When NiCu4Al5 intermetallic (P4/mmm) is calculated with MS-PBEl, the N(E) within ~0.2 eV of EF is 0.223 states/eV per atom.

We ran DFT-HSE06 on Rb2Co3Se4 (rubidium cobalt selenide) (Fmmm) and found that its theoretical smallest direct gap is 2.38 eV.